First-principles data

Formula	Space group	Method	Result
perovskite-type YRh3B	Pm-3m	DFT (LDA)	unit cell volume 70.05 Å³; number of atoms in the cell 5
Ga4Se3S	P3m1	PBE+D3(BJ)	unit cell volume 191.7 Å³; number of formula units Z 1
Au5In	R32	DFT-PBEsol	unit cell volume (hexagonal axes, Z = 3) 316.4 Å³
luzonite-type InGa3P4	P-43m	DFT-PBEsol	unit cell volume 170.7 Å³; number of formula units Z 1; volume per atom 21.34 Å³
ZnSn2	C2/m	DFT-PBEsol	unit cell volume (6 atoms) 137.3 Å³
LaNiBi	F-43m	DFT-r2SCAN	unit cell volume 301.4 Å³; number of atoms in the cell 12
Zn3MoN4	I-42m	DFT (LDA)	unit cell volume 187.1 Å³; number of atoms in the cell 16
HfTi3C2	Pm	r²SCAN+SOC	unit cell volume 83.98 Å³; number of formula units Z 1; volume per atom 14.00 Å³